r2SCAN meta-GGA gives AgLa2Mg (P4/mmm, #123) a resistivity × MFP, worst axis of 17.6 ×10⁻¹⁶ Ω m² and a transport spin polarization P_t of -15 %.